{"compound": "SnSiP2", "space_group": "I-42d", "method": "DFT-r2SCAN", "unit cell volume [Å³]": 347.2, "number of atoms in the cell": 16, "volume per atom [Å³]": 21.70}
{"compound": "Cu₇Ni₂Te₁₂", "space_group": "P3̄1m", "method": "r2SCAN+rVV10", "volume of the conventional unit cell [Å³]": 488.5, "number of atoms in the cell": 21, "volume per atom [Å³]": 23.26}
{"compound": "Cs2NaAlBr3F3", "space_group": "Fmm2", "method": "DFT-r2SCAN", "volume of the conventional unit cell [Å³]": 1101, "number of atoms in the cell": 40}
{"compound": "Na3CaYSe4", "space_group": "P-43m", "method": "PET-OMat-S (machine-learned potential)", "cell volume V (9 atoms) [Å³]": 282.7, "volume per atom [Å³]": 31.41}
{"compound": "Bi₂Te₃O₁₀", "space_group": "C2/c", "method": "MACE-MPA-0 (machine-learned potential)", "remark": "doubtful: it relaxed to a cell whose proportions differ from the given one's by over 8%", "cell volume [Å³]": 1057, "number of atoms in the cell": 60}
{"compound": "FeB", "space_group": "Cmcm", "method": "BEEF-vdW", "conventional cell volume [Å³]": 64.76, "number of atoms in the cell": 8}
{"compound": "MgCdZnS₂O", "space_group": "Cmc2₁", "method": "SevenNet-l3i5 (machine-learned potential)", "conventional cell volume [Å³]": 457.9, "number of formula units Z": 4}
{"compound": "HfTaCN", "space_group": "P3̄m1", "method": "DFT-r2SCAN", "volume of the unit cell (Z = 2) [Å³]": 93.20}